{"compound": "ruthenium copper aluminum silicide (RuCu2AlSi)", "space_group": "I4mm", "method": "r2SCAN", "density [g/cm³]": 7.65, "cohesive energy [eV/atom]": 4.86, "states at Fermi level [per eV per atom]": 0.263}
{"compound": "calcium nickel silicide (Ca7Ni2Si)", "space_group": "R-3m", "method": "r2SCAN", "density [g/cm³]": 2.15, "cohesive energy [eV/atom]": 3.08}